Compound  Symmetry  Method  Remark  Result
AgZnPSO3  P1  r2SCAN  -  conventional cell volume 112.2 Å³; number of atoms in the cell 7
Na3Ru3Mo5O24  P1  r²SCAN+U  -  unit cell volume (Z = 1) 431.2 Å³
ScB3N4  Amm2  rVV10  -  unit cell volume 323.7 Å³; number of formula units Z 4; volume per atom 10.12 Å³
MgAgGaTe3  Cm  PET-MAD-S 1.6 (machine-learned potential)  -  volume of the unit cell (Z = 2) 381.1 Å³; volume per atom 31.76 Å³
V6WSn  Pm-3  PBEsol  -  unit-cell volume (Z = 1) 113.9 Å³
AlN  Fm-3m  r2SCAN  -  cell volume (Z = 4) 65.64 Å³; volume per atom 8.205 Å³
HP3-SiS2  -  PBE  -  volume of the unit cell 277.0 Å³; number of formula units Z 4; volume per atom 23.09 Å³
PdBe2  Fddd  r2SCAN  -  volume of the conventional unit cell (24 atoms) 247.0 Å³; volume per atom 10.29 Å³
NaLa3RuO6  R-3c  PBEsol  -  unit cell volume (hexagonal axes, 66 atoms) 879.1 Å³
C32H34N2O2S2  P-1  rVV10  doubtful: the cell isn't fully relaxed  unit cell volume (Z = 1) 643.8 Å³
CsPt2  Cmmm  PBE  -  cell volume V (Z = 2) 186.4 Å³
GaAl5Sb6  Cm  r2SCAN  -  unit cell volume 706.8 Å³; number of atoms in the cell 24
GaAlSb2S6  R3m  PET-OMAD-S+D3(BJ) (machine-learned potential)  -  volume of the conventional unit cell (hexagonal axes) 588.3 Å³; number of formula units Z 3
NiIrSe6  P-1  r2SCAN  -  conventional cell volume 184.3 Å³; number of formula units Z 1
ordered Mg0.5Cd0.5Se  R3m  LDA  -  unit cell volume (hexagonal axes, 12 atoms) 313.4 Å³; volume per atom 26.11 Å³
GaMoO3  P63/mmc  r²SCAN+U  -  unit-cell volume 112.2 Å³; number of formula units Z 2
Hf3Zr3Ru4Ir2  P4/mmm  r²SCAN+rVV10  -  volume of the unit cell 205.1 Å³; number of formula units Z 1; volume per atom 17.09 Å³
AsO2  Im-3m  rev-vdW-DF2  -  conventional cell volume (Z = 12) 425.7 Å³
Cs2PdBr4  I4/mmm  r2SCAN  -  cell volume V 602.5 Å³; number of formula units Z 2
LiInO2  I-42d  r²SCAN+D3(BJ)  -  volume of the conventional unit cell (16 atoms) 202.3 Å³; volume per atom 12.64 Å³
CaNbO2F  Pbcm  r2SCAN  -  conventional cell volume (Z = 8) 508.0 Å³; volume per atom 12.70 Å³
SrNbS3  Pm-3m  PBEsol  -  unit cell volume (5 atoms) 110.0 Å³
Be3HgS4  Cmmm  PET-OMat-S (machine-learned potential)  -  unit-cell volume (Z = 2) 238.4 Å³
CaPd2AsP3  Imm2  HSE12  -  cell volume V 275.3 Å³; number of formula units Z 2
MgMn2ReO6  R3  PBE+U  -  unit-cell volume (hexagonal axes, 30 atoms) 345.9 Å³; volume per atom 11.53 Å³
Pb4SSeTe2  P3m1  r2SCAN  -  unit cell volume (16 atoms) 628.6 Å³
MoPd3  I4/mmm  PBEsol  -  cell volume V 116.1 Å³; number of atoms in the cell 8
FeCo8Se3S5  I4mm  PBE  -  unit-cell volume 501.0 Å³; number of atoms in the cell 34
GdMg11Si12O36  Pmm2  r²SCAN0  -  unit cell volume (Z = 1) 492.0 Å³
C4H4Cl2HgN2O  P21/c  PET-OMat-S+D3(BJ) (machine-learned potential)  -  unit cell volume (56 atoms) 754.9 Å³
Cu2Te  Fm-3m  r²SCAN+rVV10  -  volume of the unit cell 225.2 Å³; number of atoms in the cell 12
NiCu  P-6m2  SevenNet-0 (machine-learned potential)  -  conventional cell volume (Z = 1) 22.43 Å³